| compound | space group | system | functional | remark | result |
|---|---|---|---|---|---|
| rhombohedral PtZnSr₃O₆ | R3̄c, #167 | substitutional Li on the Zn site | r²SCAN with HSE06 band edges | further charges may be stable | emission FWHM at room temperature for electron capture in charge state 0 0.54 eV |
| orthorhombic BaSbO₂Cl | Cmcm, #63 | substitutional Eu on the Sb site | r²SCAN with HSE06 band edges | further charges may be stable | emission FWHM at room temperature for hole capture in charge state -1 0.46 eV |
| tetragonal ordered KMgAs₀.₅P₀.₅ | P4mm, #99 | substitutional O on the As site | r²SCAN+rVV10 with HSE06 band edges | - | emission FWHM at room temperature for hole capture in charge state 0 0.31 eV |
| CdS | P63mc | S on Cd's site, site 2b at 1/3 2/3 0.25 | r²SCAN+rVV10 with HSE06 band edges | - | emission FWHM at room temperature for electron capture in charge state +1 0.41 eV |
| Cu2Ga2SeS3 | C2 | Dy on Cu's site | r²SCAN with HSE06 band edges | further charges may be stable | emission FWHM at room temperature for hole capture in charge state 0 0.39 eV |
| KTbS2 | R-3m | S vacancy | r²SCAN+rVV10 with HSE06 band edges | further charges may be stable | emission FWHM at room temperature for hole capture in charge state +1 0.49 eV |
| HfSiO4 | I41/amd | N on O's site | DFT-HSE06 | - | emission FWHM at room temperature for electron capture in charge state 0 0.79 eV |
| triclinic ordered Hf₀.₂₅Ti₀.₇₅O₂ | P1̄, #2 | substitutional Cr on the Hf site | r²SCAN with HSE06 band edges | - | emission FWHM at room temperature for electron capture in charge state 0 0.67 eV |
| triclinic SrSc₂Se₄O₁₂ | P1̄, #2 | substitutional Sm on the Sr site | r²SCAN with HSE06 band edges | - | emission FWHM at room temperature for hole capture in charge state -1 0.70 eV |
| ordered Hf₀.₅Zr₀.₅O₂ | Cmmm, #65 | substitutional W on the Zr site | DD-RSH-CAM | - | emission FWHM at room temperature for hole capture in charge state +1 0.80 eV |
| tetragonal Al₂CuAgSe₄ | I4̄2m, #121 | substitutional Co on the Cu site | r²SCAN with HSE06 band edges | further charges may be stable | emission FWHM at room temperature for hole capture in charge state 0 0.24 eV |
| tetragonal Ga₂ZnS₄ | P4̄2m, #111 | Zn antisite on the Ga site | r²SCAN with HSE06 band edges | further charges may be stable | emission FWHM at room temperature for electron capture in charge state 0 0.37 eV |
| sapphire (Al₂O₃) | - | substitutional Ge on the Al site | r²SCAN with HSE06 band edges | - | emission FWHM at room temperature for hole capture in charge state -1 0.83 eV |
| cubic ordered In₀.₂₅Al₀.₇₅As | P4̄3m, #215 | As vacancy | DD-RSH-CAM | - | emission FWHM at room temperature for hole capture in charge state 0 0.35 eV |
| cubic Sn₂Lu₂O₇ | Fd3̄m, #227 | substitutional Mg on the Lu site | r²SCAN with HSE06 band edges | - | emission FWHM at room temperature for electron capture in charge state 0 0.63 eV |
| rhombohedral InS | R3m, #160 | S vacancy, 3a position with (x, y, z) = (0, 0, 0.5) | r²SCAN+rVV10 with HSE06 band edges | - | emission FWHM at room temperature for hole capture in charge state -1 0.30 eV |